Calculated properties

crystal & symmetry & method & result \\
\hline
La2Mo4O15 & P21/c & r2SCAN & unit cell volume 1239 Å³; number of formula units Z 4 \\
Sr2Hg2Te & R-3m & r²SCAN+rVV10 & unit cell volume (hexagonal axes, 15 atoms) 480.7 Å³; volume per atom 32.05 Å³ \\
Sn4S5Se3 & R3m & PET-OMAD-S (machine-learned potential) & unit cell volume (hexagonal axes, 36 atoms) 868.2 Å³ \\
ZnCuY$_2$As$_2$O$_2$ & #115 & LDA & unit cell volume (Z = 1) 126.8 Å³ \\